Calculated properties

According to r2SCAN, tetragonal hafnium rhodium carbide (Hf3Rh2C2) (#139) has an energy above hull of 34 meV/atom, a cohesive energy of 7.43 eV/atom, a states at Fermi level of 0.19 per eV per atom, an unenhanced Sommerfeld coefficient of 3.08 mJ/(mol K²), a density of 12.83 g/cm³ and a formation energy with spin-orbit coupling of -0.972 eV/atom. According to PBEsol+DMFT, tetragonal TaCo2Al3 intermetallic (#123) has an electronic heat capacity coefficient γ of 9.792 mJ/(mol K²). At the r2SCAN level, orthorhombic scandium iridium silicide (Sc2Ir5Si3) (#36) shows an energy above hull of 61 meV/atom, a cohesive energy of 6.74 eV/atom, a states at Fermi level of 0.20 per eV per atom, an unenhanced Sommerfeld coefficient of 4.8 mJ/(mol K²), a density of 12.66 g/cm³ and a formation energy with spin-orbit coupling of -0.953 eV/atom. At the r2SCAN level, orthorhombic Sr2AgSn3 intermetallic (#25) shows an energy above hull of 39 meV/atom, a cohesive energy of 3.26 eV/atom, a states at Fermi level of 0.34 per eV per atom, an unenhanced Sommerfeld coefficient of 4.80 mJ/(mol K²), a density of 5.69 g/cm³ and a formation energy with spin-orbit coupling of -0.554 eV/atom. At the r2SCAN level, monoclinic La5Cu2Ag5 intermetallic (#12) shows an energy above hull of 38 meV/atom, a cohesive energy of 3.70 eV/atom, a states at Fermi level of 0.76 per eV per atom, an unenhanced Sommerfeld coefficient of 21.5 mJ/(mol K²) and a density of 7.30 g/cm³. At the PBEsol+DMFT level, trigonal vanadium hafnium sulfide (VHf2S6) (#162) shows an electronic heat capacity coefficient γ of 42.228 mJ/(mol K²). At the r2SCAN level, Sc2Zn3In3 (P-6m2) shows an energy above hull of 92 meV/atom, a cohesive energy of 2.75 eV/atom, a states at Fermi level of 0.38 per eV per atom, an unenhanced Sommerfeld coefficient of 7.12 mJ/(mol K²) and a density of 6.71 g/cm³. At the r2SCAN+rVV10 level, monoclinic vanadium molybdenum sulfide (V2MoS6) (#12) shows an energy above hull of 112 meV/atom, a cohesive energy of 4.74 eV/atom, a states at Fermi level of 0.27 per eV per atom, an unenhanced Sommerfeld coefficient of 5.76 mJ/(mol K²) and a density of 4.04 g/cm³. At the r2SCAN+rVV10 level, Ba8As5S (I-4) shows an energy above hull of 21 meV/atom, a cohesive energy of 4.09 eV/atom, a states at Fermi level of 0.79 per eV per atom, an unenhanced Sommerfeld coefficient of 26.2 mJ/(mol K²) and a density of 5.21 g/cm³. At the r2SCAN level, tetragonal Cr2Sc2Ba3As2O5 (#139) shows an energy above hull of 0.0 meV/atom, a cohesive energy of 5.43 eV/atom, a states at Fermi level of 0.32 per eV per atom, an unenhanced Sommerfeld coefficient of 10.6 mJ/(mol K²) and a density of 5.52 g/cm³. According to PBEsol+DMFT, V3SSe5 (Cm) has an electronic heat capacity coefficient γ of 40.383 mJ/(mol K²). At the PBEsol+DMFT level, a (10-10) slab of hexagonal Sc3RhNi2Sn3 intermetallic (#189) (film thickness 6.3 Å) shows an electronic heat capacity coefficient γ of 17.811 mJ/(mol K²). At the r2SCAN+rVV10 level, trigonal BaLaPt intermetallic (#164) shows an energy above hull of 109 meV/atom, a cohesive energy of 4.91 eV/atom, a states at Fermi level of 0.88 per eV per atom, an unenhanced Sommerfeld coefficient of 6.21 mJ/(mol K²), a density of 6.30 g/cm³ and a formation energy with spin-orbit coupling of -0.694 eV/atom. According to r2SCAN, orthorhombic lanthanum platinum silicide (La2Pt5Si) (#44) has an energy above hull of 68 meV/atom, a cohesive energy of 6.22 eV/atom, a states at Fermi level of 0.25 per eV per atom, an unenhanced Sommerfeld coefficient of 4.72 mJ/(mol K²), a density of 12.45 g/cm³ and a formation energy with spin-orbit coupling of -1.056 eV/atom. At the r2SCAN level, tetragonal Y8RhPt5 intermetallic (#82) shows an energy above hull of 37 meV/atom, a cohesive energy of 5.87 eV/atom, a states at Fermi level of 0.50 per eV per atom, an unenhanced Sommerfeld coefficient of 16.5 mJ/(mol K²), a density of 9.05 g/cm³ and a formation energy with spin-orbit coupling of -1.076 eV/atom. According to r2SCAN, orthorhombic scandium hafnium germanide (Sc5Hf5Ge6) (#38) has an energy above hull of 23 meV/atom, a cohesive energy of 5.51 eV/atom, a states at Fermi level of 0.39 per eV per atom, an unenhanced Sommerfeld coefficient of 14.7 mJ/(mol K²), a density of 8.40 g/cm³ and a formation energy with spin-orbit coupling of -0.808 eV/atom.